DFT results

r2SCANh predicts that Ti2PoO6 [C2] has a unit cell volume (Z = 2) of 224.8 Å³ and a volume per atom of 12.49 Å³.

DFT (r2SCAN) predicts that Ca2MoO4 [Pbca] has a volume of the unit cell (Z = 4) of 366.2 Å³.

r2SCAN+rVV10 gives LiSrN [P42/mmc] a unit-cell volume (6 atoms) of 107.7 Å³.

r2SCAN+rVV10 gives CdMn3Se4 [Pmma] a volume of the unit cell (16 atoms) of 327.4 Å³.

DFT (r2SCAN) gives FeCo4Ni2Pd [Pm] a cell volume V (Z = 1) of 91.68 Å³ and a volume per atom of 11.46 Å³.

DFT-PBEsol gives SrPbO2 [Pmmn] a unit-cell volume of 167.4 Å³ and a number of atoms in the cell of 8.

DFT (r2SCAN) predicts that CuBSeS [Cc] has a unit-cell volume of 246.7 Å³ and a number of atoms in the cell of 16.

DFT-PBE predicts that cesium thallium trichloride [Fm-3m] has a unit cell volume (40 atoms) of 1458 Å³ and a volume per atom of 36.45 Å³.